First-principles data

Pt5Cu6Au (Cmmm) / r2SCAN / plasma frequency: 6.00 eV / rms Fermi velocity: 6.37 ×10⁵ m/s / resistivity times mean free path: 9.44 ×10⁻¹⁶ Ω m² / lowest plasma frequency: 5.32 eV / highest plasma frequency: 6.51 eV / resistivity times mean free path along best axis: 8.05 ×10⁻¹⁶ Ω m²
LaGeAl₃ (I4mm, no. 107) / OFR2 / volume: 20.3 Å³ per atom